We ran rev-vdW-DF2 on SnPdSc (space group F-43m) and found that its unit cell volume (Z = 4) is 258.1 Å³ and its volume per atom is 21.51 Å³.
When Cd6SSeTe4 (space group Cm) is calculated with r2SCAN meta-GGA, the unit cell volume (Z = 2) is 791.9 Å³.
When MnHg2Te3 (space group Cm) is calculated with DFT-LDA, the unit cell volume (Z = 2) is 373.3 Å³.
When VMoO5 (space group P4/n) is calculated with PBE+U, the unit cell volume (Z = 2) is 214.9 Å³ and the volume per atom is 15.35 Å³.
When CuRuO(AsO4) (space group P-1) is calculated with r2SCAN meta-GGA, the unit cell volume (16 atoms) is 178.2 Å³.
We ran DFT (PBEsol) on Cu3LaGe (space group Cm) and found that its unit cell volume (Z = 2) is 171.1 Å³.
When CdLaCsCl6 (space group P312) is calculated with DFT (PBEsol), the unit cell volume (9 atoms) is 323.4 Å³ and the volume per atom is 35.94 Å³.
When PtRe3S4Te4 (space group R3m) is calculated with MACE-MPA-0 (machine-learned potential), the unit cell volume (hexagonal axes, 36 atoms) is 834.4 Å³.